AgSn2Se3 (silver tin selenide) (space group C2/m)
functional: r2SCAN+rVV10
magnetic moment: 0.00 μB/formula unit